orthorhombic Ba₃Ge₂Bi [Pmc2₁, orthorhombic] by r²SCAN → Fermi-level density of states g(E_F) in the presence of SOC 0.41 per eV per atom
Ba2Zn2Ga [C2/m] by r²SCAN → zz component of the Ga electric-field-gradient tensor in its principal axis system -2.59 ×10²¹ V/m², EFG asymmetry parameter η at the Ga site 0.57, absolute value of the nuclear quadrupole coupling constant of gallium 10.7 MHz, highest zero-field quadrupole resonance frequency of the Ga nuclei 5.63 MHz
triclinic C₂₁H₁₄BrClN₂ [P1̄, triclinic], v_H center, site 2i at 0.3 0.9 0.09 by HSE (remark: further charges may be stable) → trap level E_t − E_v (+/0) 0.78 eV, trap depth E_c − E_t (+/0) 3.23 eV, trap level E_t − E_v (0/-) 3.23 eV, trap depth E_c − E_t (0/-) 0.79 eV
rhombohedral Al₄CdAs₄S [R3m, rhombohedral] by r²SCAN → phonon cutoff frequency 474 cm⁻¹, frequency of the highest longitudinal optical (LO) mode at the Γ point 474 cm⁻¹, mean vibrational frequency 227 cm⁻¹, T_D derived from the average phonon frequency 436 K, largest phonon band gap 47 cm⁻¹, zero-point energy 42.3 meV per atom
triclinic AgK₂ClF₆ [P1̄, triclinic] by HSE → calculated lowest direct bandgap 2.62 eV, calculated band gap with SOC 2.54 eV
orthorhombic InMgYS₄ [Imma, orthorhombic], Zn_In center, in the growth that favours it most by r2SCAN with HSE06 band edges → defect formation energy with E_F halfway between the VBM and CBM 1.20 eV
tetragonal Ga₆CuY [P4/mmm, tetragonal] by r²SCAN → R(450 nm) 64 %, R(550 nm) 61 %, R(633 nm) 62 %, R(650 nm) 62 %
NaLaNiCuAs2 [P3m1], 1 + 1 superlattice by r²SCAN → θ_D^el 286.1 K